Calculated properties

Ti$_{3}$C$_{2}$Al (P6$_{3}$/mmc) was studied in DFT-LDA, where its unit-cell volume equals 145.0 Å³ and its number of atoms in the cell equals 12. Within r2SCAN meta-GGA, AgAlTe$_{2}$ (P$\bar{4}$m2) is found to have a unit-cell volume (Z = 1) of 122.7 Å³. defect chalcopyrite ZnIn$_{2}$Te$_{4}$ was studied in HSE06 hybrid DFT, where its unit-cell volume (Z = 2) equals 482.0 Å³ and its volume per atom equals 34.43 Å³. In$_{5}$GaP$_{2}$As$_{4}$ (Pm) was studied in DFT (PBE), where its unit-cell volume (12 atoms) equals 330.5 Å³ and its volume per atom equals 27.55 Å³. Within MS-B86bl, BaCaAu$_{2}$Ag$_{2}$ (P$\bar{3}$m1) is found to have a unit-cell volume of 156.6 Å³, a number of formula units Z of 1 and a volume per atom of 26.11 Å³. NaCl-type LaN was studied in BLYP, where its unit-cell volume equals 155.5 Å³, its number of formula units Z equals 4 and its volume per atom equals 19.44 Å³. Within SevenNet-l3i5 (machine-learned potential), Au$_{4}$Ag (I4/m) is found to have a unit-cell volume of 181.2 Å³ and a number of atoms in the cell of 10. Within r2SCAN meta-GGA, FePt$_{3}$Be$_{2}$ (P4/mmm) is found to have a unit-cell volume of 73.20 Å³ and a number of formula units Z of 1. B1 ZrC was studied in HSE06 hybrid DFT, where its unit-cell volume equals 103.2 Å³ and its number of formula units Z equals 4. WTi$_{2}$SnS$_{8}$ (C2/m) was studied in GFN1-xTB (tight binding), where its unit-cell volume equals 446.0 Å³ and its number of formula units Z equals 2. Within r²SCAN+rVV10, Tl$_{2}$PdCl$_{4}$F$_{2}$ (I4/mmm) is found to have a unit-cell volume (18 atoms) of 410.0 Å³. Within DFT (PBEsol), NaLiHfMoO$_{6}$ (R3) is found to have a unit-cell volume (hexagonal axes, 30 atoms) of 343.5 Å³.